DFT results

LiBGeO4 in #82 | PET-OMat-S (machine-learned potential) | cell volume: 145.0 Å³ | number of formula units Z: 2